Simulation summary

* AgCuPO4 [Pbca]: r2SCAN meta-GGA Pugh's ratio B/G 2.79, v_l 4.62 km/s, S-wave velocity V_S 2.28 km/s, v_m 2.56 km/s, T_D 332 K, minimum lattice thermal conductivity κ_min 0.97 W/(m·K)
* FeCoPt2 [No. 123]: r2SCAN meta-GGA D(E_F) 0.42 per eV per atom
* CdGaSbTe [No. 160]: Boltzmann equation in r²SCAN ratio of coherence conductivity κ_c to total lattice thermal conductivity κ_L at 300 K (BTE with the r2SCAN functional) 0.52 %, lattice thermal conductivity anisotropy ratio κ_max/κ_min at 300 K (BTE, r2SCAN) 1.28, lattice thermal conductivity along the least conductive direction at 300 K (BTE, r2SCAN) 6.16 W/(m·K), r2SCAN BTE mode-averaged phonon linewidth normalized by frequency at 300 K 1.11 %, isotropic average of the lattice thermal conductivity at 300 K at the r2SCAN level 7.32 W/(m·K)
* orthorhombic Pr2SiO4Te, calculated at 300 K: r2SCAN meta-GGA median mean free path of heat carriers 17 nm, median phonon group velocity (heat-carrying modes) 2.2 km/s, median relaxation time τ of the heat carriers 8.2 ps